trigonal NaRhTe₂ (space group P3̄m1) was studied in r2SCAN+rVV10, where its theoretical band gap Eg equals 0.43 eV.

hexagonal GaSi₃O₃N₃ (space group P6̄m2) was studied in hybrid DFT (HSE06), where its theoretical band gap Eg equals 1.90 eV.

Within hybrid DFT (HSE06), monoclinic Na₂BaCeBr₈ (space group P2/m) is found to have a theoretical band gap Eg of 1.44 eV.

tetragonal TiTe₄ (space group P4/mcc) was studied in HSEsol, where its theoretical band gap Eg equals 0.00 eV.